First-principles data

We ran r2SCAN on intermetallic BaAg2Al (space group P63/mmc) and found that its imaginary part of the dielectric constant due to interband transitions at 3 eV is 3.6 and its imaginary part of the dielectric constant due to interband transitions at 5 eV is 3.9.
When the zirconium beryllium germanide ZrBeGe (space group P63/mmc) is calculated with r2SCAN, the imaginary part of the dielectric constant due to interband transitions at 3 eV is 14 and the imaginary part of the dielectric constant due to interband transitions at 5 eV is 11.